First-principles data

## HgI2Zn (space group No. 67)
r²SCAN+rVV10 results
energy above hull (E_hull): 101 meV/atom
atomisation energy per atom: 1.74 eV atom⁻¹
ρ: 5.88 g cm⁻³
formation energy per atom including spin-orbit coupling: -0.370 eV atom⁻¹

## monoclinic ferroelectric P2S6Sn2
r²SCAN+rVV10 results
energy above hull (E_hull): 0.0 meV/atom
atomisation energy per atom: 3.68 eV atom⁻¹
ρ: 3.50 g cm⁻³
formation energy per atom including spin-orbit coupling: -0.423 eV atom⁻¹
experiment: density 3.54 g/cm³ (298 K)

## CuO6ScTe (space group No. 102)
r²SCAN results
energy above hull (E_hull): 54 meV/atom
atomisation energy per atom: 4.72 eV atom⁻¹
ρ: 5.53 g cm⁻³
formation energy per atom including spin-orbit coupling: -1.686 eV atom⁻¹

## K3RbS2 (space group No. 26)
r²SCAN+rVV10 results
energy above hull (E_hull): 6 meV/atom
atomisation energy per atom: 2.89 eV atom⁻¹
ρ: 2.40 g cm⁻³

## Nd2O2Te (space group I4/mmm)
r²SCAN results
remark: 4f levels left out
energy above hull (E_hull): 0.0 meV/atom
ρ: 6.97 g cm⁻³
formation energy per atom including spin-orbit coupling: -3.160 eV atom⁻¹

## C13H13NO3 (space group No. 2)
r²SCAN+rVV10 results
energy above hull (E_hull): 172 meV/atom
atomisation energy per atom: 5.04 eV atom⁻¹
ρ: 1.46 g cm⁻³

## SrLaCuSeS2 (space group Cmcm)
r²SCAN+rVV10 results
energy above hull (E_hull): 46 meV/atom
atomisation energy per atom: 5.10 eV atom⁻¹
ρ: 4.84 g cm⁻³

## Ba8Bi4O17 (space group No. 1)
r²SCAN results
energy above hull (E_hull): 12 meV/atom
atomisation energy per atom: 4.72 eV atom⁻¹
ρ: 6.91 g cm⁻³
formation energy per atom including spin-orbit coupling: -2.117 eV atom⁻¹

## Cu3Mn(SeO3)4 (space group P-1)
r²SCAN+U results
energy above hull (E_hull): 26 meV/atom
ρ: 5.29 g cm⁻³

## Na2Mg3H8 (space group C2/m)
r²SCAN results
energy above hull (E_hull): 9 meV/atom
atomisation energy per atom: 2.28 eV atom⁻¹
ρ: 1.33 g cm⁻³

## N3H13S2O8 (space group C2/c)
r²SCAN+rVV10 results
energy above hull (E_hull): 0.0 meV/atom
atomisation energy per atom: 3.80 eV atom⁻¹
ρ: 1.92 g cm⁻³
experiment: density 1.83 g/cm³ (letovicite)

## CsAgTe3 (space group C2/c)
r²SCAN+rVV10 results
energy above hull (E_hull): 40 meV/atom
atomisation energy per atom: 2.76 eV atom⁻¹
ρ: 5.53 g cm⁻³
formation energy per atom including spin-orbit coupling: -0.469 eV atom⁻¹

## Ga3In2O12Y3 garnet
r²SCAN results
energy above hull (E_hull): 0.0 meV/atom
atomisation energy per atom: 5.73 eV atom⁻¹
ρ: 5.98 g cm⁻³

## PbFCl-type ClOPm
r²SCAN results
remark: 4f levels left out
energy above hull (E_hull): 0.0 meV/atom
ρ: 5.97 g cm⁻³

## AsCs5F2O4 (space group No. 38)
r²SCAN+rVV10 results
energy above hull (E_hull): 49 meV/atom
atomisation energy per atom: 3.88 eV atom⁻¹
ρ: 4.74 g cm⁻³

## C10H18N4O2 (space group No. 18)
r²SCAN+rVV10 results
energy above hull (E_hull): 162 meV/atom
atomisation energy per atom: 4.46 eV atom⁻¹
ρ: 1.44 g cm⁻³

## Rb3La2ErSe6 (space group C2/m)
r²SCAN+rVV10 results
remark: 4f levels left out
energy above hull (E_hull): 9 meV/atom
ρ: 5.04 g cm⁻³

## Cl4NpO (space group No. 87)
r²SCAN+rVV10 results
energy above hull (E_hull): 25 meV/atom
atomisation energy per atom: 4.11 eV atom⁻¹
ρ: 4.22 g cm⁻³
formation energy per atom including spin-orbit coupling: -1.978 eV atom⁻¹

## CuF3Na (space group No. 14)
r²SCAN results
energy above hull (E_hull): 0.0 meV/atom
ρ: 4.10 g cm⁻³

## monoclinic HfO2 (space group No. 14)
r²SCAN results
energy above hull (E_hull): 0.0 meV/atom
atomisation energy per atom: 7.82 eV atom⁻¹
ρ: 10.1 g cm⁻³
formation energy per atom including spin-orbit coupling: -3.797 eV atom⁻¹
experiment: cohesive energy 7.6959 eV per atom (monoclinic, 0 K), density 10.108 g/cm³ (monoclinic, baddeleyite type, 298 K, X-ray density), formation enthalpy -1144.7 kJ/mol, or -3.9547 eV/atom (monoclinic, 298 K)

## Cl6LiNpTl (space group No. 163)
r²SCAN+U results
energy above hull (E_hull): 1 meV/atom
ρ: 3.96 g cm⁻³

## F2MnO (space group No. 14)
r²SCAN+U results
energy above hull (E_hull): 124 meV/atom
ρ: 3.44 g cm⁻³

## Am2AtBr3 (space group P63mc)
r²SCAN+rVV10 results
energy above hull (E_hull): 74 meV/atom
ρ: 6.97 g cm⁻³
formation energy per atom including spin-orbit coupling: -1.737 eV atom⁻¹

## O4VY (space group No. 125)
r²SCAN results
energy above hull (E_hull): 77 meV/atom
atomisation energy per atom: 6.58 eV atom⁻¹
ρ: 4.83 g cm⁻³
experiment: O4VY (I41/amd): density 4.22 g/cm³ (298 K)